Calculations on tetragonal V$_2$Pt$_9$Ga [P4/mmm] with r²SCAN yield an enthalpy of formation of -0.52 eV atom⁻¹. With r²SCAN, we obtain for monoclinic Sr$_8$InGa$_2$ [C2/m] an enthalpy of formation of -0.30 eV atom⁻¹. Calculations on tetragonal BaC2 [I4/mmm] with HSE yield an enthalpy of formation of 0.03 eV atom⁻¹. In experiments on it, the formation enthalpy is -74.9 kJ/mol (298.15 K). With vdW-DF-C09, we obtain for Y4Zr4Pb3Sb [I4mm] (remark: doubtful: it includes the strain energy of another functional's geometry) an enthalpy of formation of -0.57 eV atom⁻¹. With r2SCAN+D3(BJ), we obtain for cubic La$_4$O [Pm$\bar{3}$m] an enthalpy of formation of -1.24 eV atom⁻¹. With rSCAN, we obtain for hexagonal BaPtAs [P$\bar{6}$m2] an enthalpy of formation of -1.09 eV atom⁻¹. With r2SCAN+rVV10, we obtain for letovicite (N$_3$H$_{13}$S$_2$O$_8$) an enthalpy of formation of -0.97 eV atom⁻¹. Experiment gives it a formation enthalpy of -2207 kJ/mol (298 K). Calculations on Ta3MoZn2C2 [P3m1] with GGA-PBEsol yield an enthalpy of formation of -0.35 eV atom⁻¹.